Calculated properties

Crystal & Symmetry & System & Theory & Result \\
\hline
Be$_3$O$_{13}$Si$_3$Zn$_4$ & P$\bar{4}$3n & temperature: 300 & r2SCAN & lattice contribution to the c-axis thermal conductivity at room temperature from Boltzmann transport theory at the r2SCAN level 18.77 W/m-K; phonon thermal conductivity divided by linear expansion coefficient at room temperature from r2SCAN 4.91 MW/m \\
monoclinic O$_2$Zr & - & pair made of F replacing O and C replacing O & r2SCAN & metastable transition level (6+/5+) above E$_v$ 0.69 eV; metastable transition level (5+/4+) above E$_v$ 2.01 eV; metastable transition level (4+/3+) above E$_v$ 2.06 eV; metastable triple donor level (3+/2+) above E$_v$ 1.84 eV; metastable double donor level (2+/+) above E$_v$ 2.24 eV; metastable donor level (+/0) above E$_v$ 2.07 eV \\